First-principles data

Within DFT (r2SCAN), B2NP (I-42d) (+2% uniaxial strain along [100]) is found to have a strain energy of 4.872 meV atom⁻¹ and a tension-positive uniaxial stress of 9.375 GPa. The inner-shell 2p electrons of Al atoms in ordered Ga₀.₂₅Al₀.₇₅N (Pmn2₁, orthorhombic) (reference: aluminium, in space group 225) was studied in DFT (r2SCAN), where its binding energy relative to the valence band maximum equals 71.37 eV, its core-level shift equals -1.33 eV, its core-level shift in the initial-state approximation equals -3.15 eV and its core-level shift due to final-state effects equals 1.82 eV. Within DFT-LDA, Na2SnZrSe4 (P2/m) is found to have a mean atomic volume of 23.6 Å³ per atom. SrAuF4 (I4/mcm) (at 300 K) was studied in DFT (r2SCAN), where its ω at 50% κph accumulation (100 nm grains) equals 50 cm-1 and its ω at 90% κph accumulation (100 nm grains) equals 156 cm-1.